Simulation summary

Formula	Symmetry	Case	Method	Result
SrMo$_2$O$_4$(AsO$_4$)$_2$	P2$_1$/c, No. 14	-	r2SCAN meta-GGA	energy of formation -1.98 eV/atom
Y$_6$PO$_{12}$	R$\bar{3}$, No. 148	-	SevenNet-l3i5 (machine-learned potential)	lowest optical phonon at the zone centre (negative if imaginary) 100.2 cm⁻¹
BaNiTe2	Cmcm	-	r2SCAN meta-GGA	density 5.72 g/cm³; cohesive energy 3.78 eV/atom; states at Fermi level 0.12 per eV per atom
Sr$_5$As$_2$OS	P4/mmm, No. 123	-	r2SCAN+rVV10	mean Bader basin volume (Sr) 19.8 Å³; mean Bader basin volume (As) 46.8 Å³; mean Bader basin volume (O) 14.9 Å³; mean Bader basin volume (S) 43.2 Å³
CaBiAlO4	Cmcm	-	r2SCAN meta-GGA	electron density of states mass 1.5 m_e; effective density of conduction states at 300 K 4.4e+19 per cm³; distance to the next conduction band 0.50 eV; hole mass 0.81 m_e; hole density of states mass 2.3 m_e; effective density of valence states at 300 K 8.7e+19 per cm³
Ba$_6$Sb$_3$O	Cmc2$_1$, No. 36	(110) surface	r2SCAN+rVV10	work function 2.64 eV
AgZn$_2$AlSe$_4$	Pm, No. 6	-	DFT (PBEsol)	mean distance from the Al site to its 4 nearest neighbours 2.436 Å
Nb$_2$B	I4/mcm, No. 140	-	r2SCAN+rVV10	elongation of the equilibrium shape 1; flatness of the equilibrium shape 1.05; share of the equilibrium shape on its main form of face 39 %; mean surface energy of the equilibrium shape 3.19 J/m²; formation energy of a 5 nm particle -0.179 eV per atom; sphericity of the equilibrium shape 0.98
Pd$_2$AgZn	P4/mmm, No. 123	-	vdW-DF3-opt2	density of states within about 0.2 eV of the Fermi level 0.246 states/eV per atom; mean Fermi velocity 9.292 10⁵ m/s
HoNiSi	Pnma, No. 62	-	r2SCAN meta-GGA	density 8.39 g/cm³; energy above competing phases -27 meV/atom; states at Fermi level 0.55 per eV per atom
Sr$_3$Ru$_2$O$_7$	Ccce, No. 68	-	r2SCAN meta-GGA	net moment 0.33 μB/atom
Sn$_4$(PO$_4$)$_3$	R3c, No. 161	-	r2SCAN meta-GGA	states at the Fermi level per eV per atom of its element (Sn 5s) 0.75; states at the Fermi level per eV per atom of its element (Sn 5p) 0.33; states at the Fermi level per eV per atom of its element (P 3p) 0.020; states at the Fermi level per eV per atom of its element (O 2p) 0.20